First-principles data

Cd₃MgTe₄ in P-43m, neutral tellurium vacancy (V_Te), Te-rich conditions | r2SCAN+rVV10 | unrelaxed formation energy 4.00 eV | change of net moment 0.0 μB